Computed values

DFT (r2SCAN) predicts that TaNb2Sn (space group P4/mmm) has a formation energy per atom of -0.13 eV atom⁻¹. DFT (r2SCAN) predicts that Na3Mg2NpS6 (space group C2/m) has an electron band mass of 6.60 m0. r2SCAN+rVV10 gives Ba8RhAs3Br4 (space group R-3m) a distance to the convex hull of 0.0 meV atom⁻¹, a cohesive energy of the solid of 4.12 eV atom⁻¹ and a theoretical density of 4.88 g/cm³. r2SCAN shifted to the HSE06 gap gives Ba6Ca2Ru3TaO18 (space group Cm) a long-wavelength refractive index of 2.15, an ε_∞ of 4.63, a refractive index at 589 nm of 2.26, a zero-frequency electronic birefringence Δn(0) of 0.058, a birefringence at a wavelength of 589 nm of 0.097 and a direct absorption onset at α = 1 μm⁻¹ of 2.79 eV. DFT-PBEsol gives Mg4MnSe4Te (space group I-4) a net magnetization of 0.50 μB per atom. a dielectric-dependent hybrid with spin–orbit coupling gives the interface of LaAlxLu1−xO3 (x = 0.25) with KNbxSb1−xO3 (x = 0.5), strained to KNb0.5Sb0.5O3 (001) (remark: this method failed a lab check: barrier for electrons) a CBO (KNb0.5Sb0.5O3 − LaAl0.25Lu0.75O3) of -2.67 eV. hybrid DFT (HSE06) gives Li2MgPuS4 (space group P2/m) a calculated smallest direct gap of 1.88 eV. r2SCAN+U gives TlPuO3 (space group Fd-3m) a nearest-neighbour bond length d(Pu–O) of 2.14 Å and a nearest-neighbour bond length d(Tl–O) of 2.85 Å. r2SCAN with spin–orbit coupling predicts that conduction electrons in InGeSe (space group R-3m) (remark: The undoped crystal's own electrons and holes change the coefficient by 10 μV/K or more up to 10¹⁸ per cm³ at 900 K, and the second set's often at heavier doping and lower temperature too. Those values hang on the gap, and on giving electrons and holes the same relaxation time. r2SCAN usually makes a gap too narrow. HSE06 gives these bands a gap of 0.71 eV) has a maximum S²σ/τ at 300 K of 0.93 ×10¹⁰ W/(m K² s), a maximum S²σ/τ at 600 K of 4.2 ×10¹⁰ W/(m K² s) and a maximum S²σ/τ at 900 K of 14 ×10¹⁰ W/(m K² s). rVV10 predicts that Al2TeS4 (space group C2/m) (keeping the Ga2TeS4 lattice) has a calculated minimum direct energy gap of 1.690 eV. r2SCAN+U gives Y3CoO6 (space group Cmc21) a magnetization of 0.35 T. r2SCAN+rVV10 gives C4H6CuO6 (space group P2_1/c) (remark: without LO-TO splitting) a highest optical phonon frequency at Γ of 3079 cm-1. DFT (r2SCAN) gives LuScSeS (space group P6_3mc) (non-spin-polarized) a theoretical density of 6.90 g/cm³, a cohesive energy of the solid of 5.44 eV atom⁻¹ and a DOS(E_F) of 0.30 per eV per atom. hybrid DFT (HSE06) predicts that C12H19N3O3 (space group P2_1) has a calculated smallest direct gap of 5.43 eV and a calculated band gap including spin-orbit coupling of 5.34 eV. DFT (r2SCAN) predicts that SrMnAsF (space group P4/nmm) has a Curie-Weiss temperature θ_CW of -2530 K. r2SCAN+rVV10 predicts that PdSbTe (space group P2_1/c) has an optical absorption per unit volume of a small spherical particle in water between 400 and 700 nm of 14 μm²/μm³ and an optical absorption per unit volume of a small spherical particle in water between 700 and 1350 nm of 5.6 μm²/μm³.